[r2SCAN] Y3InO (Pm-3m), (110) surface, ending in 2 Y over YInO and, on the other side, ending in YInO over 2 Y: average surface formation energy = 1.26 J/m2, mean tensile surface stress τ (in-plane average) = 1.4 N/m
[perturbation theory (r2SCAN)] PtGeSe (Pca21): clamped-ion permittivity ε∞ used for AMSET transport calculations = 18.8
[r2SCAN+rVV10] AsTe2 (P21): volume = 31 Å^3/atom
[r2SCAN] Mg2Cu3Ge2 (C2/m): Cu 3d projected DOS at the Fermi level (states/eV per Cu atom) = 0.11, Ge 4s projected DOS at the Fermi level (states/eV per Ge atom) = 0.058, Ge 4p projected DOS at the Fermi level (states/eV per Ge atom) = 0.47
[r2SCAN+rVV10] K4ThPu3S8 (R-3m): electric field gradient (EFG) Vzz at thorium nuclei = 13.7 ×10²¹ V/m², asymmetry parameter of the electric field gradient at Th = 0.00, magnitude of the Th quadrupole coupling constant = 1027 MHz, highest nuclear quadrupole resonance frequency of thorium = 308 MHz
[r2SCAN] RbCuZnF6 (Imma): net magnetization = 0.0 μB/atom
[r2SCAN + SOC] Ag2SnTe2S (Cmc21) (remark: The undoped crystal's own electrons and holes change the coefficient by 10 μV/K or more up to 10¹⁹ per cm³ at 300 K, up to 10²⁰ at 600 K and up to 10²⁰ at 900 K, and the second set's often at heavier doping and lower temperature too. Those values, of which some even have their sign reversed, hang on the gap, and on giving electrons and holes the same relaxation time. r2SCAN usually makes a gap too narrow. HSE06 gives these bands a gap of 0.52 eV): thermopower of the undoped material at room temperature assuming DOS-proportional scattering = -214 uV/K, thermopower of the undoped material at 600 K assuming DOS-proportional scattering = -106 uV/K, thermopower of the undoped material at 900 K assuming DOS-proportional scattering = -81 uV/K
[r2SCAN] dichromium tritelluride (P-31c): average imaginary part of the interband relative permittivity (800–2500 nm) = 16
[r2SCAN] ZnSnTeO6 (P321): high-frequency relative permittivity = 4.02, ionic permittivity = 8.04, refraction index = 2.00, Δn = 0.085, sub-gap reflectivity R = 0.112, high-frequency polarizability α∞ = 12.4 Å³ per formula unit
[LDA] PtCu2Al (P4/mmm): volume = 12 Å^3/atom
[r2SCAN+rVV10] Ca3PbI8 (R-3m): ΔEf = -1.6 eV per atom
[r2SCAN+rVV10 with HSE06 band edges] P42/mmc PtS(110) on R-3 CaPdF6(11-20): barrier height for holes going from the film to the substrate = 3.42 eV, barrier height for electrons going from the substrate to the film = 0.55 eV
[r2SCAN+rVV10] Hf3Te2 (I4/mmm): net magnetization = 0.0 μB/atom
[r2SCAN] MgVPt14 (P4/mmm): nearest-neighbour spacing d(Pt–Pt) = 2.73 Å, minimum vanadium–platinum bond distance d_min = 2.73 Å, minimum magnesium–platinum bond distance d_min = 2.75 Å
[HSE06] caesium tetrafluoroaluminate (P4/mmm), lattice fixed to that of RbAlF4: lowest ω_opt(Γ) (< 0 if imaginary) = 95.92 cm^-1
[HSE06] LaScPt2 (Amm2): calculated bandgap energy = 0.0 eV